| Crystal | Symmetry | Case | Theory | Remark | Result |
|---|---|---|---|---|---|
| La9Co2NiBi3 intermetallic | P-3m1 | - | r²SCAN | - | density of states within about 0.4 eV of the Fermi level 0.926 states/eV per atom; energy of mixing from La3CoBi and La3NiBi in the Pm-3m structure 0.336 meV/atom |
| Pd2CoNiSb8 | P-1 | +0.75% biaxial strain in the (001) plane | BEEF-vdW | - | density of states within about 0.4 eV of the Fermi level 0.479 states/eV per atom |
| Nb2CuSn intermetallic | P4/mmm | neutral missing niobium atom (VNb), 32-site supercell | PBEsol+SOC | - | density of states within about 0.4 eV of the Fermi level 0.573 states/eV per atom |
| Hf4RhAu intermetallic | P4/mmm | - | HSE | - | density of states within about 0.4 eV of the Fermi level 0.443 states/eV per atom |
| Sr2SiGeS6 | Fm-3m | - | WC | - | density of states within about 0.4 eV of the Fermi level 0.469 states/eV per atom |
| MnCdZnO3 (manganese cadmium zinc oxide) | P-3m1 | - | r2SCAN+rVV10 | not the ground state | density of states within about 0.4 eV of the Fermi level 0.223 states/eV per atom; spin polarisation near the Fermi level 97.73 %; largest spin moment on one atom 4.383 μB |
| Ta4Pt | C2/m | - | SG4 | - | density of states within about 0.4 eV of the Fermi level 0.847 states/eV per atom |
| V9O17 (vanadium oxide) | P-1 | - | r2SCAN-L | doubtful: the cells may differ in a second way, such as a distortion that only some of them made, so their differences needn't come from the stated change | density of states within about 0.4 eV of the Fermi level 0.461 states/eV per atom; largest spin moment on one atom 1.412 μB |